| Formula | Symmetry | Case | Method | Result |
|---|---|---|---|---|
| IrGe$_{2}$ | Pnnm, #58 | - | DFT (r2SCAN) | E$_{hull}$ 37 meV per atom; energy of cohesion 5.19 eV per atom; density of states at the Fermi level 0.38 per eV per atom; bare electronic specific heat coefficient γ 2.67 mJ/(mol K²); density 10.9 g/cc; formation enthalpy with spin-orbit coupling -0.216 eV per atom |
| Ta$_{4}$Fe$_{5}$Ge | P4/mmm, #123 | at the lattice parameters of V$_{4}$Fe$_{5}$Ge | PBEsol+DMFT | coefficient of the T-linear term in the electronic heat capacity 74.83 mJ/(mol K²) |
| Sr$_{2}$MnHfO$_{6}$ | I4/m, #87 | - | r²SCAN+U | vibrational contribution to the entropy at 50 K 14 J/(mol K); vibrational contribution to the entropy at 100 K 57 J/(mol K); vibrational contribution to the entropy at 200 K 145 J/(mol K); vibrational contribution to the entropy at 298 K 218 J/(mol K); vibrational contribution to the entropy at 600 K 371 J/(mol K); vibrational contribution to the entropy at 1000 K 493 J/(mol K) |
| hexagonal Ir2ZnB | P6_3/mmc | - | DFT (r2SCAN) | E$_{hull}$ 23 meV per atom; energy of cohesion 5.77 eV per atom; density of states at the Fermi level 0.34 per eV per atom; bare electronic specific heat coefficient γ 3.24 mJ/(mol K²); density 15.6 g/cc; formation enthalpy with spin-orbit coupling -0.270 eV per atom |
| Ti$_{6}$C$_{2}$N | P4$_{2}$/mnm, #136 | (001)-oriented surface, 9.2 Å thick | PBEsol+DMFT | coefficient of the T-linear term in the electronic heat capacity 30.294 mJ/(mol K²) |
| NiFeGaO$_{4}$ | Imma, #74 | - | r²SCAN+U | heat capacity at 50 K and constant volume 11.2 J/(mol K); heat capacity at 100 K and constant volume 44.1 J/(mol K); heat capacity at 200 K and constant volume 101.5 J/(mol K); heat capacity at 298 K and constant volume 132.3 J/(mol K); heat capacity at 600 K and constant volume 161.7 J/(mol K); heat capacity at 1000 K and constant volume 170.1 J/(mol K) |
| Cs2MoBr5I | I4mm | -0.75% biaxial strain in the (001) plane | PBEsol+DMFT | coefficient of the T-linear term in the electronic heat capacity 103.86 mJ/(mol K²) |
| KAuSe | Cmcm, #63 | - | DFT-PBEsol | minimum optical phonon frequency ω$_{min}$ at the Γ point (imaginary modes negative) 11.17 1/cm; direction-averaged CLTE at 300 K 34.62 ×10⁻⁶ K⁻¹; Grüneisen parameter at 300 K 1.089; Cp (300 K) 75.18 J/(mol K); S(298.15 K) 145.98 J/(mol K) |
| gamma-FeSi$_{2}$ | - | under biaxial strain of +1.2% in the (001) plane | PBEsol+DMFT | coefficient of the T-linear term in the electronic heat capacity 9.228 mJ/(mol K²) |
| CdAl$_{4}$As$_{4}$Se | R3m, #160 | - | DFT (r2SCAN) | vibrational contribution to the entropy at 50 K 37 J/(mol K); vibrational contribution to the entropy at 100 K 102 J/(mol K); vibrational contribution to the entropy at 200 K 216 J/(mol K); vibrational contribution to the entropy at 298 K 301 J/(mol K); vibrational contribution to the entropy at 600 K 465 J/(mol K); vibrational contribution to the entropy at 1000 K 591 J/(mol K) |
| TiMoGe$_{2}$Si$_{2}$ | Amm2, #38 | - | PBEsol+DMFT | coefficient of the T-linear term in the electronic heat capacity 6.276 mJ/(mol K²) |
| TiW$_{5}$ | P$\bar{3}$m1, #164 | - | PBEsol+DMFT | coefficient of the T-linear term in the electronic heat capacity 6.414 mJ/(mol K²) |
| Mg$_{2}$NiAg | Fm$\bar{3}$m, #225 | (110)-oriented surface, 6.7 Å thick | PBEsol+DMFT | coefficient of the T-linear term in the electronic heat capacity 5.484 mJ/(mol K²) |
| SrZnAs$_{2}$ | I4/mmm, #139 | - | DFT (r2SCAN) | E$_{hull}$ 54 meV per atom; energy of cohesion 3.05 eV per atom; density of states at the Fermi level 0.18 per eV per atom; bare electronic specific heat coefficient γ 1.72 mJ/(mol K²); density 5.50 g/cc |
| Nb$_{3}$As | P4$_{2}$/n, #86 | - | DFT (r2SCAN) | E$_{hull}$ 0.0 meV per atom; energy of cohesion 6.05 eV per atom; density of states at the Fermi level 0.60 per eV per atom; bare electronic specific heat coefficient γ 5.64 mJ/(mol K²); density 8.46 g/cc |
| Mg3Ca | Fm-3m | - | DFT-PBEsol | minimum optical phonon frequency ω$_{min}$ at the Γ point (imaginary modes negative) 166.0 1/cm; direction-averaged CLTE at 300 K 24.93 ×10⁻⁶ K⁻¹; Grüneisen parameter at 300 K 1.511; Cp (300 K) 99.36 J/(mol K); S(298.15 K) 138.24 J/(mol K) |